First-principles data

Calculations on Cr2S2BrCl in Pmm2 with r2SCAN+rVV10 yield a μ0M of 0.55 T.

With r²SCAN, we obtain for Ba3O9Pt2 in #167 a μ0M of 0.23 T and a spin polarization ratio at the Fermi level of -100 %.

With r²SCAN, we obtain for Ba2ZnSi2 in C2/m a μ0M of 0.013 T and a spin polarization ratio at the Fermi level of 33 %.

With r²SCAN, we obtain for Li3Pu2HfSe6 in C2/m a μ0M of 0.46 T and a spin polarization ratio at the Fermi level of 100 %.

With r²SCAN, we obtain for Au2Ba5In in #140 a μ0M of 0.013 T and a spin polarization ratio at the Fermi level of 19 %.

With r2SCAN+U, we obtain for Cl6Na3Np in #148 a μ0M of 0.17 T.

With r2SCAN+U, we obtain for Fe5O24P6V in #1 a μ0M of 0.14 T.

With r2SCAN+U, we obtain for AmO6Ra2W in #225 a μ0M of 0.51 T and a spin polarization ratio at the Fermi level of 100 %.

With r2SCAN+rVV10, we obtain for MnTi4Te8 in R-3m a μ0M of 0.23 T and a spin polarization ratio at the Fermi level of 64 %.

With r²SCAN, we obtain for C2Cr3Ga2Ta in #156 a μ0M of 0.17 T and a spin polarization ratio at the Fermi level of -13 %.

Calculations on SrEuTe2 in R-3m with r2SCAN+rVV10 yield a μ0M of 0.57 T and a spin polarization ratio at the Fermi level of 100 %.

Calculations on CeLaLi2S4 in #10 with r²SCAN yield a μ0M of 0.064 T.